Ga₂LaRh in Cmmm, #65 by r²SCAN => shear modulus μ 34.5 GPa, elastic modulus 92.6 GPa, Poisson's ratio σ 0.34, ρ_calc 7.60 g/cc, B 95.2 GPa, universal elastic anisotropy index 1.1
As₄HfNi₃PdTi₂ in Pm, #6 by r²SCAN => shear modulus μ 68.5 GPa, elastic modulus 178 GPa, Poisson's ratio σ 0.30, ρ_calc 8.37 g/cc, B 147 GPa, universal elastic anisotropy index 0.12
B₂Nb₃Ru₅ in P4/mbm, #127 by r²SCAN => shear modulus μ 159 GPa, elastic modulus 402 GPa, Poisson's ratio σ 0.27, ρ_calc 10.1 g/cc, B 288 GPa, universal elastic anisotropy index 0.03
GaO₃Sc in R3̄, #148 by r²SCAN => shear modulus μ 87.4 GPa, elastic modulus 230 GPa, Poisson's ratio σ 0.32, ρ_calc 5.08 g/cc, B 208 GPa, universal elastic anisotropy index 0.65
(C₆H₁₀N₂)Cl₂ in P1̄, #2 by r²SCAN+rVV10 => shear modulus μ 7.8 GPa, elastic modulus 20.9 GPa, Poisson's ratio σ 0.34, ρ_calc 1.57 g/cc, B 18.8 GPa, universal elastic anisotropy index 3.7
Co₈Hf₃Ni in R3m, #160 by r²SCAN => shear modulus μ 63.6 GPa, elastic modulus 171 GPa, Poisson's ratio σ 0.34, ρ_calc 11.3 g/cc, B 182 GPa, universal elastic anisotropy index 0.13
C₂FeSc in P4/nmm, #129 by r²SCAN => shear modulus μ 97.6 GPa, elastic modulus 247 GPa, Poisson's ratio σ 0.27, ρ_calc 5.00 g/cc, B 175 GPa, universal elastic anisotropy index 1.2
O₄SiTi in I4₁/amd, #141 by r²SCAN => shear modulus μ 108 GPa, elastic modulus 284 GPa
LuNiPb in P6̄2m, #189 by r²SCAN => shear modulus μ 49.1 GPa, elastic modulus 126 GPa, Poisson's ratio σ 0.28, ρ_calc 12.3 g/cc, B 97.0 GPa, universal elastic anisotropy index 0.93
Ba5Si in C2/m by r²SCAN => shear modulus μ 6.5 GPa, elastic modulus 16.0 GPa, Poisson's ratio σ 0.24, ρ_calc 3.60 g/cc, B 9.6 GPa, universal elastic anisotropy index 1.1
Hf₃LiN₄ in I4/mmm, #139 by r²SCAN => shear modulus μ 179 GPa, elastic modulus 430 GPa
wurtzite AsTl by r²SCAN+rVV10 => shear modulus μ 21 GPa, elastic modulus 55 GPa
CuDyGe in P6₃mc, #186 by r²SCAN => shear modulus μ 56.5 GPa, elastic modulus 141 GPa, Poisson's ratio σ 0.25, ρ_calc 8.84 g/cc, B 83.4 GPa, universal elastic anisotropy index 1.6
Zn2B2O5 in P-1 by r²SCAN => shear modulus μ 44.7 GPa, elastic modulus 121 GPa, Poisson's ratio σ 0.35, ρ_calc 4.45 g/cc, B 122 GPa, universal elastic anisotropy index 2.2
BaC₆ in P6₃/mmc, #194 by r²SCAN => shear modulus μ 95.0 GPa, elastic modulus 235 GPa, Poisson's ratio σ 0.23, ρ_calc 4.07 g/cc, B 106 GPa, universal elastic anisotropy index 16
Y3Ru2Zn in P4/mmm by r²SCAN => shear modulus μ 41.3 GPa, elastic modulus 108 GPa, Poisson's ratio σ 0.30, ρ_calc 7.16 g/cc, B 89.9 GPa, universal elastic anisotropy index 0.16
GePt₅Zn in P4/mmm, #123 by r²SCAN => shear modulus μ 74 GPa, elastic modulus 199 GPa
Mg₂S₃Sc in P3̄m1, #164 by r²SCAN+rVV10 => shear modulus μ 57 GPa, elastic modulus 141 GPa
FeSi₃Y in I4mm, #107 by r²SCAN => shear modulus μ 72.4 GPa, elastic modulus 183 GPa
Ba₃N₈O₈Si₈Sr in P1, #1 by r²SCAN => shear modulus μ 50.0 GPa, elastic modulus 125 GPa, Poisson's ratio σ 0.26, ρ_calc 4.23 g/cc, B 80.5 GPa, universal elastic anisotropy index 3.0
Fe4Al3 in P1 by r²SCAN => shear modulus μ 62 GPa, elastic modulus 160 GPa
AuGa₂MgSr in Imm2, #44 by r²SCAN => shear modulus μ 31.2 GPa, elastic modulus 80.0 GPa, Poisson's ratio σ 0.28, ρ_calc 6.74 g/cc, B 60.6 GPa, universal elastic anisotropy index 0.19
SrCa2Pd7Pt2 in R-3m by r²SCAN => shear modulus μ 37.1 GPa, elastic modulus 101 GPa, Poisson's ratio σ 0.36, ρ_calc 9.67 g/cc, B 119 GPa, universal elastic anisotropy index 1.0
NbPdSi in Pnma, #62 by r²SCAN+rVV10 => shear modulus μ 93 GPa, elastic modulus 243 GPa
AgCa₄Rh₂ in I4/mmm, #139 by r²SCAN => shear modulus μ 23.3 GPa, elastic modulus 60.8 GPa, Poisson's ratio σ 0.30, ρ_calc 4.63 g/cc, B 51.3 GPa, universal elastic anisotropy index 0.47
Ti2Mn12P7 in P-6 by r²SCAN => shear modulus μ 88.5 GPa, elastic modulus 214 GPa, Poisson's ratio σ 0.21, ρ_calc 6.14 g/cc, B 122 GPa, universal elastic anisotropy index 0.21
Li6TeO6 in R-3 by r²SCAN => shear modulus μ 44.7 GPa, elastic modulus 105 GPa, Poisson's ratio σ 0.17, ρ_calc 3.52 g/cc, B 52.0 GPa, universal elastic anisotropy index 2.5
Ca4In2Al in R-3m by r²SCAN => shear modulus μ 20.3 GPa, elastic modulus 50.0 GPa, Poisson's ratio σ 0.23, ρ_calc 3.19 g/cc, B 30.8 GPa, universal elastic anisotropy index 0.77
Au₄InP₁₀ in R3m, #160 by r²SCAN => shear modulus μ 43.4 GPa, elastic modulus 113 GPa, Poisson's ratio σ 0.30, ρ_calc 6.92 g/cc, B 92.4 GPa, universal elastic anisotropy index 0.76
AsOF in Pna21 by r²SCAN+rVV10 => shear modulus μ 8.3 GPa, elastic modulus 20.4 GPa, Poisson's ratio σ 0.22, ρ_calc 3.75 g/cc, B 11.4 GPa, universal elastic anisotropy index 1.8
Fe₃Ga in Immm, #71 by r²SCAN => shear modulus μ 60.1 GPa, elastic modulus 160 GPa, Poisson's ratio σ 0.33, ρ_calc 8.05 g/cc, B 158 GPa, universal elastic anisotropy index 7.4
Ti2CuH2 in I4/mmm by r²SCAN => shear modulus μ 33.1 GPa, elastic modulus 92.2 GPa, Poisson's ratio σ 0.39, ρ_calc 5.36 g/cc, B 144 GPa, universal elastic anisotropy index 4.2